Ca$_{3}$MgO$_{4}$ [Pmmm, No. 47]; r²SCAN; elastic constant (C11): 243 GPa; elastic constant (C12): 63.6 GPa; elastic constant (C13): 67.2 GPa; elastic constant (C22): 239 GPa; elastic constant (C23): 66.8 GPa; elastic constant (C33): 248 GPa
CaCoPtGe$_{2}$ [I$\bar{4}$m2, No. 119]; r²SCAN; elastic constant (C11): 176 GPa; elastic constant (C12): 47.1 GPa; elastic constant (C13): 71.4 GPa; elastic constant (C33): 170 GPa; elastic constant (C44): 53.3 GPa; elastic constant (C66): 39.2 GPa
Cd$_{3}$ZnS$_{4}$ [P$\bar{4}$3m, No. 215]; r²SCAN; elastic constant (C11): 79.9 GPa; elastic constant (C12): 56.7 GPa; elastic constant (C44): 29.7 GPa
Ti$_{2}$PdCuGa$_{2}$ [P$\bar{6}$m2, No. 187]; r²SCAN; elastic constant (C11): 277 GPa; elastic constant (C12): 113 GPa; elastic constant (C13): 77.3 GPa; elastic constant (C33): 213 GPa; elastic constant (C44): 56.3 GPa
Eu$_{2}$BiS$_{4}$ [Pnma, No. 62]; r²SCAN; elastic constant (C44): 38.2 GPa; elastic constant (C55): 27.7 GPa; elastic constant (C66): 34.1 GPa
AgHg$_{2}$InSe$_{4}$ [Cm, No. 8]; r2SCAN+rVV10; elastic constant (C11): 69.2 GPa; elastic constant (C12): 35.0 GPa; elastic constant (C13): 36.9 GPa; elastic constant (C22): 62.3 GPa; elastic constant (C23): 36.5 GPa; elastic constant (C33): 59.3 GPa
BiCuP2Se6 [R-3]; r2SCAN+rVV10; elastic constant (C11): 80.9 GPa; elastic constant (C12): 32.2 GPa; elastic constant (C13): 9.3 GPa; elastic constant (C33): 28.4 GPa; elastic constant (C44): 8.6 GPa; elastic constant (C14): 0.5 GPa
SrMgRhCu [R3m, No. 160]; r²SCAN; elastic constant (C11): 111 GPa; elastic constant (C12): 49.4 GPa; elastic constant (C13): 18.3 GPa; elastic constant (C33): 78.1 GPa; elastic constant (C44): 15.3 GPa; elastic constant (C14): -1.2 GPa
Mg$_{3}$Rh$_{3}$In [R$\bar{3}$m, No. 166]; r²SCAN; elastic constant (C11): 208 GPa; elastic constant (C12): 79.2 GPa; elastic constant (C13): 69.7 GPa; elastic constant (C33): 174 GPa; elastic constant (C44): 61.8 GPa; elastic constant (C14): 6.3 GPa
Sc$_{4}$Bi$_{2}$AsTe [P2/m, No. 10]; r2SCAN+rVV10; elastic constant (C44): 58.9 GPa; elastic constant (C55): 57.8 GPa; elastic constant (C66): 44.7 GPa; elastic constant (C15): -18.0 GPa; elastic constant (C25): 17.9 GPa; elastic constant (C35): -0.4 GPa
SrTiH5 [Pnma]; r²SCAN; elastic constant (C11): 67.6 GPa; elastic constant (C12): 24.2 GPa; elastic constant (C13): 35.0 GPa; elastic constant (C22): 90.6 GPa; elastic constant (C23): 29.3 GPa; elastic constant (C33): 108 GPa
CaY$_{3}$Mg$_{6}$ [P2$_{1}$/m, No. 11]; r²SCAN; elastic constant (C44): 19.6 GPa; elastic constant (C55): 20.2 GPa; elastic constant (C66): 27.7 GPa; elastic constant (C15): -13.0 GPa; elastic constant (C25): 13.2 GPa; elastic constant (C35): -1.1 GPa